Simulation summary

| Compound | Symmetry | Functional | Result |
|---|---|---|---|
| Ni4PdAl5 | P4/mmm | r2SCAN | energy above hull 13 meV/atom; cohesive energy 4.78 eV/atom; states at Fermi level 0.38 per eV per atom; unenhanced Sommerfeld coefficient 9.1 mJ/(mol K²); density 6.46 g/cm³ |
| HfNiAl4 | Cmcm | r2SCAN | energy above hull 93 meV/atom; cohesive energy 4.68 eV/atom; states at Fermi level 0.29 per eV per atom; unenhanced Sommerfeld coefficient 4.14 mJ/(mol K²); density 6.12 g/cm³; formation energy with spin-orbit coupling -0.446 eV/atom |